DFT results

cubic cadmium fluoride by HSE06+D3 -> Debye temperature 326 K; vs measured: Debye temperature 328 K